First-principles data

crystal & symmetry & method & states at the Fermi level per eV per atom of its element (Co 3d) & states at the Fermi level per eV per atom of its element (Rh 4d) & states at the Fermi level per eV per atom of its element (Pt 5d) \\
\hline
CoRh6Pt2 & C2/m & r²SCAN & 1.06 & 1.23 & 0.94 \\